Formula  Symmetry  Method  Remark  Bulk over shear modulus  Longitudinal sound speed [km/s]  Transverse sound speed [km/s]  Mean sound speed [km/s]  Debye temperature [K]  Minimum lattice thermal conductivity [W/(m K)]
Sc$_{2}$NiPtC  P4/mmm  r²SCAN  metallic, and in good metals electrons carry most of the heat  2.15  5.56  2.98  3.32  402  1.1
thermessaite (K$_{2}$Al(SO$_{4}$)F$_{3}$)  -  r²SCAN  -  1.80  4.83  2.73  3.04  375  0.98
Mg$_{2}$NiGa$_{8}$  P4/mmm  r²SCAN  metallic, and in good metals electrons carry most of the heat  3.33  4.05  1.88  2.11  246  0.66
Sc$_{2}$ZrNiCu$_{2}$In$_{3}$  Amm2  r²SCAN  metallic, and in good metals electrons carry most of the heat  2.12  4.91  2.64  2.95  334  0.82
LaI  P63/mmc  r²SCAN+rVV10  metallic, and in good metals electrons carry most of the heat  1.40  3.73  2.25  2.49  232  0.45
Pd$_{8}$AgBi$_{2}$  Immm  r²SCAN  metallic, and in good metals electrons carry most of the heat  3.85  3.94  1.73  1.96  224  0.61
Sr$_{2}$SF$_{2}$  P-3m1  r²SCAN  -  1.78  5.23  2.96  3.29  357  0.82
Y$_{12}$Pd$_{5}$In  Immm  r²SCAN  metallic, and in good metals electrons carry most of the heat  2.33  4.04  2.11  2.36  236  0.52
NiCr$_{11}$S$_{16}$  P-1  r²SCAN  -  1.69  5.98  3.44  3.82  444  1.1
Ba$_{2}$IrCuAl$_{4}$  Amm2  r²SCAN  metallic, and in good metals electrons carry most of the heat  1.74  4.20  2.40  2.66  275  0.60
Nb$_{2}$PdSe$_{4}$S$_{2}$  C2/m  r²SCAN+rVV10  metallic, and in good metals electrons carry most of the heat  1.88  3.57  1.99  2.22  239  0.55
Y3MgIn2  P4/mmm  r²SCAN  metallic, and in good metals electrons carry most of the heat  1.88  4.23  2.36  2.63  262  0.56
Rb$_{3}$AlO$_{3}$  C2/m  r²SCAN  -  3.04  3.85  1.84  2.07  229  0.58
Y$_{3}$Hf$_{3}$TaN$_{8}$  R-3m  r²SCAN  metallic, and in good metals electrons carry most of the heat  1.38  6.69  4.07  4.49  565  1.5
CaRu$_{6}$P$_{4}$  P-6m2  r²SCAN  metallic, and in good metals electrons carry most of the heat  2.18  6.75  3.60  4.02  498  1.3
BaAgBiSe$_{3}$  P2$_{1}$/m  r²SCAN+rVV10  -  1.94  3.26  1.80  2.01  195  0.41